Calculations on Li8NpS6 (R-3) with r2SCAN shifted to the HSE06 gap yield an onset of direct absorption at 1 per μm of 3.09 eV, a calculated onset above band gap of 0.13 eV, an onset of direct absorption at 10 per μm of 3.91 eV, a direct absorption at 589 nm of 0.00 per μm and an efficiency of an ideal solar cell 0.5 μm thick by direct absorption of 2.5 %.

With r2SCAN shifted to the HSE06 gap, we obtain for K3Ca2BiO6 (No. 12) an onset of direct absorption at 1 per μm of 3.47 eV, a calculated onset above band gap of 0.13 eV, an onset of direct absorption at 10 per μm of 3.75 eV, a direct absorption at 589 nm of 0.00 per μm and an efficiency of an ideal solar cell 0.5 μm thick by direct absorption of 1.3 %.

With r2SCAN shifted to the HSE06 gap, we obtain for NaCrP2S6 (No. 14) an onset of direct absorption at 1 per μm of 2.87 eV, a calculated onset above band gap of 0.01 eV, an onset of direct absorption at 10 per μm of 3.00 eV, a direct absorption at 589 nm of 0.00 per μm and an efficiency of an ideal solar cell 0.5 μm thick by direct absorption of 6.1 %.

Calculations on C10H16N10OS2 (P-1) with r2SCAN+rVV10 shifted to the HSE06 gap yield an onset of direct absorption at 1 per μm of 3.21 eV, a calculated onset above band gap of 0.06 eV, an onset of direct absorption at 10 per μm of 3.28 eV, a direct absorption at 589 nm of 0.00 per μm and an efficiency of an ideal solar cell 0.5 μm thick by direct absorption of 2.7 %.